Simulation summary

At the PBEsol level, HgF2 (Fm-3m) shows a unit cell volume (Z = 4) of 170.8 Å³.
According to PBEsol, zirconium sesquioxide (Zr2O3) (P-4m2, tetragonal) has a unit cell volume of 55.25 Å³ and a number of atoms in the cell of 5.
At the PBE level, ordered Sr0.5Ca0.5H2 (Pmn2_1, orthorhombic) shows a unit cell volume (12 atoms) of 161.2 Å³.
According to MACE-MPA-0 (machine-learned potential), LaYGaAl (Amm2, orthorhombic) has a cell volume V of 214.6 Å³, a number of formula units Z of 2 and a volume per atom of 26.82 Å³.
At the r²SCAN+rVV10 level, ordered Zr0.25Ti0.75S2 (R-3m, rhombohedral) shows a conventional cell volume (hexagonal axes) of 731.9 Å³, a number of atoms in the cell of 36 and a volume per atom of 20.33 Å³.
According to PBEsol, RbBiGeS4 (P2_1/c, monoclinic) has a volume of the unit cell (Z = 4) of 752.4 Å³.
At the r²SCAN level, Cd6Te4SSe (Cm, monoclinic) shows a unit cell volume of 776.8 Å³ and a number of atoms in the cell of 24.
According to r²SCAN, CeAs2P3 (P2_1/m, monoclinic) has a volume of the unit cell of 262.8 Å³ and a number of atoms in the cell of 12.
At the r²SCAN level, BaAl4O7 (Pmn2_1, orthorhombic) shows a volume of the conventional unit cell (Z = 2) of 323.8 Å³ and a volume per atom of 13.49 Å³.
According to r²SCAN, Mg2Au3 (Fdd2, orthorhombic) has a cell volume (40 atoms) of 700.8 Å³.
According to PBEsol, In3AlP4 (P-4m2, tetragonal) has a cell volume of 192.2 Å³, a number of formula units Z of 1 and a volume per atom of 24.03 Å³.
At the optB86b-vdW level, WIrRh2 (Cmcm, orthorhombic) shows a unit cell volume of 228.3 Å³ and a number of atoms in the cell of 16.
According to r²SCAN, Ca13Mg8Te7O42 (R3, rhombohedral) has a cell volume V (hexagonal axes) of 2453 Å³, a number of formula units Z of 3 and a volume per atom of 11.68 Å³.
According to r²SCAN+rVV10, K2NpBr6 (P-31m, trigonal) has a unit cell volume (9 atoms) of 346.9 Å³.
According to optB88-vdW, NbSnS4 (P2/m, monoclinic) has a volume of the conventional unit cell of 134.6 Å³ and a number of atoms in the cell of 6.
According to CHGNet 0.3.0 (machine-learned potential), titanium dioxide (TiO2) (Fd-3m, cubic) has a cell volume (24 atoms) of 593.8 Å³.
At the PBE level, wurtzite beryllium oxide (P6_3mc, hexagonal) shows a unit cell volume (Z = 2) of 28.51 Å³.
At the PBEsol level, Al2NP (R3m, rhombohedral) shows a volume of the unit cell (hexagonal axes, Z = 3) of 179.3 Å³.
At the PET-OMat-S (machine-learned potential) level, TaNb2W5 (Cmcm, orthorhombic) shows a cell volume V of 539.1 Å³ and a number of formula units Z of 4.
At the PBE level, Tm2Ni12P7 (P-6, hexagonal) shows a unit cell volume of 257.2 Å³, a number of atoms in the cell of 21 and a volume per atom of 12.25 Å³.
At the r²SCAN level, EuIr2B2 (Fddd) shows a cell volume of 600.8 Å³, a number of atoms in the cell of 40 and a volume per atom of 15.02 Å³.
According to r²SCAN, LuCuBeS3 (Cmc2_1, orthorhombic) has a volume of the unit cell of 446.4 Å³ and a number of atoms in the cell of 24.
At the PBEsol level, manganese disulfide (MnS2) (Pa-3, cubic) shows a cell volume V of 160.6 Å³ and a number of atoms in the cell of 12.
According to PET-MAD-S 1.6 (machine-learned potential), CdAg3 (I4/mmm, tetragonal) has a unit cell volume (8 atoms) of 144.6 Å³.
At the MACE-MPA-0 (machine-learned potential) level, Zn8La4C4AsP3 (I4mm, tetragonal) shows a cell volume V (40 atoms) of 738.8 Å³.
At the PET-MAD-S 1.6 (machine-learned potential) level, Li4ZrS3O (Cmc2_1, orthorhombic) shows a cell volume V of 631.5 Å³ and a number of atoms in the cell of 36.
According to PBEsol, Cd3SeTe2 (P6_3mc, hexagonal) has a unit cell volume (Z = 2) of 382.4 Å³.
At the r²SCAN level, La2Ag4TlCd (P4/mmm, tetragonal) shows a unit-cell volume of 188.5 Å³ and a number of formula units Z of 1.
According to r²SCAN+U, Co2TeO6 (P2_12_12, orthorhombic) has a cell volume V (Z = 2) of 181.1 Å³ and a volume per atom of 10.06 Å³.
At the HSE06 level, Bi2Au4O5 (Pnna, orthorhombic) shows a unit cell volume (Z = 4) of 763.8 Å³ and a volume per atom of 17.36 Å³.
At the SCAN level, aluminum phosphide (AlP) (P-6m2, hexagonal) shows a volume of the unit cell (2 atoms) of 32.94 Å³.
At the EAM (force field) level, Ta3Mo (Fm-3m, cubic) shows a unit-cell volume of 276.5 Å³, a number of atoms in the cell of 16 and a volume per atom of 17.28 Å³.